Calculated properties

r²SCAN run on Ge5C3 in Cm, No. 8 finished: unit cell volume = 231.1 Å³, number of atoms in the cell = 16
PBEsol run on Li3Cu6Al in P21/m, No. 11 finished: unit cell volume (Z = 2) = 243.8 Å³
PBEsol run on BiSO3F in P21/m finished: unit cell volume = 209.1 Å³, number of atoms in the cell = 12
r²SCAN+U run on KFe2F6 in P-31c, No. 163 finished: unit cell volume = 283.7 Å³, number of atoms in the cell = 18
MACE-MPA-0 (machine-learned potential) run on Ta5Ni in P63/mmc, No. 194 finished: unit cell volume (12 atoms) = 206.6 Å³
r²SCAN run on HfTaNb4B8 in C2/m, No. 12 finished: unit cell volume = 295.8 Å³, number of formula units Z = 2
r²SCAN+SOC run on PdZn3 in I4/mmm, No. 139 finished: unit cell volume (8 atoms) = 110.9 Å³
r²SCAN run on CaAu3In2 in P6/mmm, No. 191 finished: unit cell volume (6 atoms) = 134.3 Å³, volume per atom = 22.38 Å³
MACE-MPA-0 (machine-learned potential) run on HgCd3STe3 in Amm2, No. 38 finished: unit cell volume = 548.0 Å³, number of formula units Z = 2, volume per atom = 34.25 Å³
HSE06 run on Sr3Nb2O7 in I4/mmm, No. 139 finished: unit cell volume (24 atoms) = 332.4 Å³
r²SCAN run on rock-salt GaAs in Fm-3m, No. 225 finished: unit cell volume (Z = 4) = 151.0 Å³
r²SCAN+rVV10 run on Sc(NH3)Br3 in P-1, No. 2 finished: unit cell volume (32 atoms) = 610.6 Å³, volume per atom = 19.08 Å³